With r²SCAN, we obtain for the La-Ir-In compound La8Ir2In in C2/m a convex hull distance ΔE_hull of 89 meV/atom, a cohesive energy per atom of 4.82 eV per atom, a N(EF) of 0.98 per eV per atom, a bare Sommerfeld coefficient of 25.3 mJ/(mol K²), a density of 7.54 g/cm^3 and an E_form (SOC) of -0.438 eV per atom. With r²SCAN, we obtain for the barium silver silicide BaAgSi in P213 a convex hull distance ΔE_hull of 90 meV/atom, a cohesive energy per atom of 3.54 eV per atom, a N(EF) of 0.36 per eV per atom, a bare Sommerfeld coefficient of 2.55 mJ/(mol K²) and a density of 5.51 g/cm^3. Calculations on Y4Ni2InSi4 in C2/m with r²SCAN yield a convex hull distance ΔE_hull of 5 meV/atom, a cohesive energy per atom of 5.11 eV per atom, a N(EF) of 0.30 per eV per atom, a bare Sommerfeld coefficient of 7.8 mJ/(mol K²) and a density of 5.55 g/cm^3. Calculations on the Sc-Ni-Al compound ScNi6Al6 in Immm with r²SCAN yield a convex hull distance ΔE_hull of 61 meV/atom, a cohesive energy per atom of 4.72 eV per atom, a N(EF) of 0.54 per eV per atom, a bare Sommerfeld coefficient of 16.4 mJ/(mol K²) and a density of 5.51 g/cm^3. Calculations on the Hf-Rh-Sn compound Hf2Rh3Sn in P-3m1 with r²SCAN yield a convex hull distance ΔE_hull of 36 meV/atom, a cohesive energy per atom of 6.24 eV per atom, a N(EF) of 0.60 per eV per atom, a bare Sommerfeld coefficient of 8.52 mJ/(mol K²), a density of 12.68 g/cm^3 and an E_form (SOC) of -0.857 eV per atom. Calculations on the lanthanum palladium carbide La3PdC in C2/m with r²SCAN yield a convex hull distance ΔE_hull of 52 meV/atom, a cohesive energy per atom of 5.12 eV per atom, a N(EF) of 0.85 per eV per atom, a bare Sommerfeld coefficient of 10.00 mJ/(mol K²) and a density of 6.69 g/cm^3. With r²SCAN, we obtain for Zr3Cu2Zn9 in Immm a convex hull distance ΔE_hull of 24 meV/atom, a cohesive energy per atom of 2.99 eV per atom, a N(EF) of 0.40 per eV per atom, a bare Sommerfeld coefficient of 13.0 mJ/(mol K²) and a density of 7.62 g/cm^3. Calculations on K2Ni2NpSe4 in C2/m with r²SCAN yield a convex hull distance ΔE_hull of 34 meV/atom, a cohesive energy per atom of 4.00 eV per atom, a N(EF) of 0.32 per eV per atom, a bare Sommerfeld coefficient of 6.75 mJ/(mol K²), a density of 5.53 g/cm^3 and an E_form (SOC) of -1.151 eV per atom. Calculations on the Y-Co-Pb compound Y12Co6Pb in Im-3 with r²SCAN yield a convex hull distance ΔE_hull of 13 meV/atom, a cohesive energy per atom of 4.42 eV per atom, a N(EF) of 0.51 per eV per atom, a bare Sommerfeld coefficient of 23.0 mJ/(mol K²), a density of 5.84 g/cm^3 and an E_form (SOC) of -0.179 eV per atom. Calculations on K2PaTeO6 in P4mm with r²SCAN yield a convex hull distance ΔE_hull of 64 meV/atom, a cohesive energy per atom of 5.08 eV per atom, a N(EF) of 0.14 per eV per atom, a bare Sommerfeld coefficient of 3.3 mJ/(mol K²), a density of 5.80 g/cm^3 and an E_form (SOC) of -2.348 eV per atom. Calculations on the Ba-Mg-Zn-Al compound Ba2MgZn3Al4 in P-4m2 with r²SCAN yield a convex hull distance ΔE_hull of 51 meV/atom, a cohesive energy per atom of 2.67 eV per atom, a N(EF) of 0.44 per eV per atom, a bare Sommerfeld coefficient of 10.4 mJ/(mol K²) and a density of 4.26 g/cm^3. With r²SCAN, we obtain for tau-boride Ta2Co21B6 a convex hull distance ΔE_hull of 10 meV/atom, a cohesive energy per atom of 5.46 eV per atom, a N(EF) of 0.72 per eV per atom, a bare Sommerfeld coefficient of 49.3 mJ/(mol K²), a density of 9.69 g/cm^3 and an E_form (SOC) of -0.204 eV per atom.